Calculated properties

| Formula | Space group | Method | Result |
|---|---|---|---|
| InGaBi | P21/m | r²SCAN+rVV10 | magnitude of the Ga quadrupole coupling constant 16.3 MHz; frequency of the uppermost Ga NQR line 9.16 MHz; electric field gradient V_zz at Bi -31.0 ×10²¹ V/m²; η_Q(Bi) 0.79; magnitude of the Bi quadrupole coupling constant 316 MHz; frequency of the uppermost Bi NQR line 50.0 MHz |
| LuGaTeO₆ | #149 | r2SCAN | magnitude of the O quadrupole coupling constant 6.14 MHz; frequency of the uppermost O NQR line 1.67 MHz |
| BiAuO3 | Pnma | r²SCAN+rVV10 | magnitude of the Bi quadrupole coupling constant 94.9 MHz; frequency of the uppermost Bi NQR line 14.8 MHz |
| BaThV₂O₈ | #164 | r2SCAN | magnitude of the Th quadrupole coupling constant 4729 MHz; frequency of the uppermost Th NQR line 1419 MHz; electric field gradient V_zz at V -0.97 ×10²¹ V/m²; η_Q(V) 0.00; magnitude of the V quadrupole coupling constant 1.22 MHz; frequency of the uppermost V NQR line 0.261 MHz |
| CaMg₂AgIn₄ | #166 | r2SCAN | magnitude of the Mg quadrupole coupling constant 4.57 MHz; frequency of the uppermost Mg NQR line 1.37 MHz |
| CrSbO4 | I41md | r²SCAN+U | magnitude of the Sb quadrupole coupling constant 82.6 MHz; frequency of the uppermost Sb NQR line 22.1 MHz |
| KBaUO₄ | #107 | r²SCAN+U | magnitude of the Ba quadrupole coupling constant 63.3 MHz; frequency of the uppermost Ba NQR line 31.7 MHz |
| BaNdGaO₄ | #19 | r2SCAN | magnitude of the Ga quadrupole coupling constant 29.0 MHz; frequency of the uppermost Ga NQR line 15.7 MHz |
| V₂PdPt₅ | #55 | r2SCAN | magnitude of the Pd quadrupole coupling constant 48.6 MHz; frequency of the uppermost Pd NQR line 14.5 MHz |
| BaScBi₃ | #57 | r²SCAN+rVV10 | magnitude of the Sc quadrupole coupling constant 8.37 MHz; frequency of the uppermost Sc NQR line 1.61 MHz |
| tetragonal double perovskite Ba₂HoTaO₆ | - | r2SCAN | magnitude of the Ta quadrupole coupling constant 14.8 MHz; frequency of the uppermost Ta NQR line 3.18 MHz |
| BaMgRhSi | #129 | r2SCAN | magnitude of the Mg quadrupole coupling constant 2.18 MHz; frequency of the uppermost Mg NQR line 0.653 MHz; electric field gradient V_zz at Rh 1.97 ×10²¹ V/m²; η_Q(Rh) 0.00; electric field gradient V_zz at Si -0.50 ×10²¹ V/m²; η_Q(Si) 0.00 |
| CaNbAl₁₁ | #12 | r2SCAN | magnitude of the Nb quadrupole coupling constant 27.1 MHz; frequency of the uppermost Nb NQR line 4.48 MHz |
| SrNiSn | P4/nmm | r2SCAN | magnitude of the Ni quadrupole coupling constant 0.378 MHz; frequency of the uppermost Ni NQR line 0.189 MHz; electric field gradient V_zz at Sn 3.04 ×10²¹ V/m²; η_Q(Sn) 0.00 |
| Na₂In₂SnSe₆ | #12 | r²SCAN+rVV10 | magnitude of the In quadrupole coupling constant 31.5 MHz; frequency of the uppermost In NQR line 5.26 MHz; electric field gradient V_zz at Sn -5.07 ×10²¹ V/m²; η_Q(Sn) 0.03 |
| CaMgB6O8(OH)6·3H2O | P2/c | r2SCAN | magnitude of the Mg quadrupole coupling constant 10.2 MHz; frequency of the uppermost Mg NQR line 2.96 MHz |
| Ba₂Ca₃Zn₂ | #65 | r2SCAN | magnitude of the Zn quadrupole coupling constant 1.05 MHz; frequency of the uppermost Zn NQR line 0.296 MHz |
| Ba₄SbAsI₂ | #10 | r²SCAN+rVV10 | magnitude of the As quadrupole coupling constant 22.7 MHz; frequency of the uppermost As NQR line 11.6 MHz |
| Ca₂ZrIr₃ | #194 | r2SCAN | magnitude of the Zr quadrupole coupling constant 63.7 MHz; frequency of the uppermost Zr NQR line 19.1 MHz |
| Y₅Al₂Bi₂ | #64 | r²SCAN+rVV10 | magnitude of the Bi quadrupole coupling constant 47.1 MHz; frequency of the uppermost Bi NQR line 7.85 MHz |
| Rb₂KAgCl₄ | #63 | r²SCAN+rVV10 | magnitude of the K quadrupole coupling constant 1.39 MHz; frequency of the uppermost K NQR line 0.700 MHz; electric field gradient V_zz at Ag -2.52 ×10²¹ V/m²; η_Q(Ag) 0.40 |
| In2GeS4 | C2/m | r2SCAN | magnitude of the Ge quadrupole coupling constant 5.33 MHz; frequency of the uppermost Ge NQR line 0.834 MHz |
| Tl₂MnBr₂Cl₂ | #12 | r²SCAN+U+rVV10 | magnitude of the Cl quadrupole coupling constant 13.3 MHz; frequency of the uppermost Cl NQR line 6.72 MHz |
| NaGd₂RuO₆ | #14 | r2SCAN | magnitude of the Gd quadrupole coupling constant 556 MHz; frequency of the uppermost Gd NQR line 304 MHz; electric field gradient V_zz at Ru 2.15 ×10²¹ V/m²; η_Q(Ru) 0.57; magnitude of the Ru quadrupole coupling constant 23.9 MHz; frequency of the uppermost Ru NQR line 6.78 MHz |
| TaPdB | Cmcm | r2SCAN | magnitude of the Pd quadrupole coupling constant 19.7 MHz; frequency of the uppermost Pd NQR line 5.24 MHz; electric field gradient V_zz at B 0.09 ×10²¹ V/m²; η_Q(B) 0.26; magnitude of the B quadrupole coupling constant 0.089 MHz; frequency of the uppermost B NQR line 0.045 MHz |
| CsNa₃U₄Mo₂O₂₀ | #2 | r2SCAN | magnitude of the Mo quadrupole coupling constant 4.80 MHz; frequency of the uppermost Mo NQR line 1.28 MHz |
| SrMo₂O₂(P₂O₇)₂ | #14 | r²SCAN+U | magnitude of the Mo quadrupole coupling constant 1.14 MHz; frequency of the uppermost Mo NQR line 0.310 MHz |
| TaIrZn | #63 | r2SCAN | magnitude of the Zn quadrupole coupling constant 26.6 MHz; frequency of the uppermost Zn NQR line 7.98 MHz |
| MgRu2Sn2 | P4/mbm | r2SCAN | magnitude of the Ru quadrupole coupling constant 26.2 MHz; frequency of the uppermost Ru NQR line 7.32 MHz; electric field gradient V_zz at Sn -10.8 ×10²¹ V/m²; η_Q(Sn) 0.24 |
| CaTi(PO₄)₂ | #15 | r2SCAN | magnitude of the Ti quadrupole coupling constant 37.4 MHz; frequency of the uppermost Ti NQR line 8.01 MHz; electric field gradient V_zz at P -3.00 ×10²¹ V/m²; η_Q(P) 0.31 |
| TiCoPtCu | Pmmm | r2SCAN | magnitude of the Co quadrupole coupling constant 32.9 MHz; frequency of the uppermost Co NQR line 6.75 MHz; electric field gradient V_zz at Cu -1.59 ×10²¹ V/m²; magnitude of the Cu quadrupole coupling constant 8.46 MHz; frequency of the uppermost Cu NQR line 4.42 MHz |
| Sc₂Pd₅Cu | #55 | r2SCAN | magnitude of the Cu quadrupole coupling constant 17.2 MHz; frequency of the uppermost Cu NQR line 8.95 MHz |